DFT results

| Formula | Space group | System | Method | Surface energy [J/m2] |
|---|---|---|---|---|
| Pd7Ga | Fm-3m | (110) surface | r2SCAN | 1.69 |